Computed values

We ran DFT (LDA) on monoclinic AlB<sub>2</sub>N<sub>3</sub> [#12] and found that its cell volume (24 atoms) is 239.3 Å³ and its volume per atom is 9.971 Å³. When tetragonal RuRh<sub>2</sub>PtAl<sub>4</sub> [#123] is calculated with DFT (r2SCAN), the cell volume is 107.2 Å³ and the number of formula units Z is 1. When tetragonal K<sub>4</sub>Pd<sub>2</sub>GeSi<sub>9</sub>S<sub>24</sub> [#85] is calculated with DFT (r2SCAN), the cell volume is 2165 Å³, the number of formula units Z is 2 and the volume per atom is 27.06 Å³. We ran PET-OMat-S (machine-learned potential) on cubic HfZrMoIr [#216] and found that its cell volume (16 atoms) is 285.2 Å³. When GeSi2N4 [P21/m] is calculated with DFT-PBE, the cell volume is 158.2 Å³ and the number of atoms in the cell is 14. We ran PET-MAD-S 1.6 (machine-learned potential) on orthorhombic HfCu [#67] and found that its cell volume is 133.5 Å³, its number of atoms in the cell is 8 and its volume per atom is 16.69 Å³. When GeSnSTe [P4/mmm] is calculated with DFT (LDA), the cell volume is 98.27 Å³ and the number of formula units Z is 1. We ran DFT (r2SCAN) on Sr2AgGa4Al3 [P-4m2] and found that its cell volume is 213.5 Å³, its number of formula units Z is 1 and its volume per atom is 21.35 Å³.